DFT results

CuZrLa (space group Cmcm) by r²SCAN => 3d-projected electron count per Cu site in the occupied bands 9.6, Cu 3d-band center vs. E_F (occupied states) -3.35 eV
Pt3IrS8 (space group R-3m) by r2SCAN+rVV10 => spectral reflectance R(λ) at 450 nm 41 %, spectral reflectance R(λ) at 550 nm 37 %, spectral reflectance R(λ) at 633 nm 35 %, spectral reflectance R(λ) at 650 nm 34 %